Computed values

trigonal Be₂MgP₂ (P-3m1), (0001) face; the study of adsorption in HSE06 (starting from r2SCAN+rVV10's structures); HSE06 adsorption energy of CO -0.47 eV